- tetragonal Y6Co4NiPd (I4/mmm): r2SCAN+rVV10 (remark: another spin order may be lower) total magnetization per formula unit 2.28 μB
- monoclinic IrTaTe4 (P2_1/m): r2SCAN+rVV10 total spin moment 0.00 μB/formula unit
- trigonal MoVS2Se2 (P3m1): DFT (LDA) total spin moment per formula unit 0.00 μB
- tetragonal RbOH·2H2O (I4mm): DFT-r2SCAN magnetic moment 0.00 μB per formula unit
- cubic CoPt7 (Fm-3m): PBEsol+SOC total magnetic moment 3.19 μB/formula unit
- orthorhombic Cu8GeS6 (Pmn2_1): HSEsol total magnetization per formula unit 0.00 μB
- hexagonal Zr6CoAu2 (P-62m): DFT-r2SCAN net magnetic moment 0.00 μB per formula unit
- KGdPdO3 (C2/m): DFT-HSE06 (remark: other calculations of this phase find no net moment) magnetic moment per formula unit 7.00 μB